DFT results

With PBEsol+DMFT, we obtain for MnPt5 in Cmmm a largest lasting moment of a d shell in the paramagnet of 3.980 μB and a largest instantaneous moment of a d shell of 4.082 μB.

Calculations on MnPdO4 in C2/m (evaluated at temperature T = 600 K) with r²SCAN+U+rVV10 yield a cubic forces at classical thermal displacements percent of harmonic of 19, a four phonon percent of heat carrying phonons scattering of 8 and a tunnelling percent of conductivity of 1.

Calculations on CsSrZnCl5 in C2/c with r²SCAN+rVV10 yield a nearest neighbours (Zn–Cl) of 2.27 Å, a nearest neighbours (Sr–Cl) of 2.75 Å and a nearest neighbours (Cs–Cl) of 3.27 Å.

Calculations on Cd_Bi in mullite-type Bi2Al4O9 with r²SCAN, against HSE06's band edges yield a defect's acceptor level, above the valence-band top of 1.08 eV and a defect's deepest level, from the nearer band edge of 1.08 eV.

With r²SCAN with spin–orbit coupling, we obtain for CaPtO3 in Cmcm a undoped Seebeck coefficient with scattering by density of states (900 K) of -624 μV/K.

With DFT (r2SCAN), we obtain for CaPt5 in P6/mmm a strongest Raman line of 100 cm-1.

With r²SCAN+rVV10 with HSE06 band edges, we obtain for the P-31m lead metaantimonate (11-20)/P-6m2 indium monoselenide (0001) interface a valence offset (film less substrate) of -1.54 eV and a conduction offset (film less substrate) of 0.570 eV.

Calculations on Sr2AuAs in Fm-3m with DFT (PBEsol) yield a volume of 26.6 Å³/atom.

With DFT (r2SCAN), we obtain for the (F_O–Ti_Ga) defect complex in monoclinic gallium sesquioxide a transition level above valence band (+2/+1) of 2.36 eV.

With DFT-LDA, we obtain for Ga5Al2Sb7 in I-4m2 (remark: doubtful: it includes the strain energy of another functional's geometry) an energy of formation of -0.13 eV/atom.

With DFT (r2SCAN), we obtain for Cu2InO4 in I41/a an elastic constant (C11) of 281 GPa, an elastic constant (C12) of 125 GPa, an elastic constant (C13) of 113 GPa, an elastic constant (C33) of 316 GPa, an elastic constant (C44) of 62.1 GPa and an elastic constant (C66) of 58.3 GPa.

Calculations on Sr2Pd3Ga4Ge in P-4m2 with DFT (r2SCAN) yield a mean Bader basin volume (Sr) of 18.5 Å³, a mean Bader basin volume (Pd) of 23.7 Å³, a mean Bader basin volume (Ga) of 17.8 Å³ and a mean Bader basin volume (Ge) of 22.3 Å³.